[r²SCAN] Co₂Ga₃Tm [P6/mmm, No. 191]: volume of the unit cell (18 atoms) = 272.3 Å³
[GGA-PBEsol] cubic Laves phase HfZn₂: volume of the unit cell = 378.1 Å³, number of formula units Z = 8, volume per atom = 15.75 Å³
[GGA-PBEsol] AgCoInSb [Pmn2₁, No. 31]: volume of the unit cell = 150.3 Å³, number of formula units Z = 2, volume per atom = 18.79 Å³
[r²SCAN] Co₂Ge₄YZr [Immm, No. 71]: volume of the unit cell = 529.6 Å³, number of formula units Z = 4, volume per atom = 16.55 Å³
[r2SCAN+rVV10] AuPdZr [Fdd2, No. 43]: volume of the unit cell = 427.2 Å³, number of formula units Z = 8, volume per atom = 17.80 Å³
[CHGNet 0.3.0 (machine-learned potential)] CdPb₄STe₄ [R3̄m, No. 166]: volume of the unit cell (hexagonal axes) = 967.5 Å³, number of formula units Z = 3
[GGA-PBEsol] zinc blende ZnS: volume of the unit cell (8 atoms) = 153.8 Å³
[MACE-MPA-0 (a learned potential that was trained on PBE), at its own relaxed structure and not DFT's] half-Heusler IrMnSn: volume of the unit cell (12 atoms) = 233.8 Å³, volume per atom = 19.48 Å³
[r²SCAN] BaGe₄Li₁₂ [Im3̄, No. 204]: volume of the unit cell (Z = 2) = 884.3 Å³
[DFT-LDA] vacancy-ordered double perovskite cesium hexachlorotellurate(IV) [Fm3̄m, No. 225]: volume of the unit cell = 983.0 Å³, number of formula units Z = 4
[HSE] MgAl2O4 [Cmcm]: volume of the unit cell = 237.7 Å³, number of atoms in the cell = 28, volume per atom = 8.490 Å³
[r2SCAN+rVV10] hexagonal lithium zinc antimonide: volume of the unit cell (Z = 2) = 119.7 Å³
[MACE-MPA-0 (machine-learned potential)] Ca3Mg2Cu2P4 [P-3m1]: volume of the unit cell = 217.3 Å³, number of formula units Z = 1
[r2SCAN+rVV10] CdAlAsTe [R3m]: volume of the unit cell (hexagonal axes, 12 atoms) = 334.4 Å³
[MACE-MPA-0 (machine-learned potential)] HfZrTi2Ta4Ge4 [Amm2]: volume of the unit cell = 432.5 Å³, number of formula units Z = 2
[r2SCAN+rVV10] Ca2Ge2ICl5 [P-3m1]: volume of the unit cell (20 atoms) = 579.8 Å³